We ran PBEsol on Sc2MnTeO8 (Cmmm) (ferromagnetically ordered) and found that its largest atomic spin magnetic moment is 2.726 μB and its median of the optical transition energies is 5.599 eV.

We ran r²SCAN with HSE06 band edges on Li at an interstitial site in moganite (SiO2) (in the growth environment that most promotes this defect) (remark: further charges may be stable) and found that its formation energy ΔEf with the Fermi level at the center of the bandgap is -0.47 eV.

When Pt5Au (P4/mmm) (at 5 GPa) is calculated with HSE06, the lowest ω_opt(Γ) (< 0 if imaginary) is 55.89 cm⁻¹.

We ran r²SCAN+D3(BJ) on CH7N7O4 (Pc) (at 1 GPa) (remark: doubtful) and found that its electron effective mass is 5.31 m_e.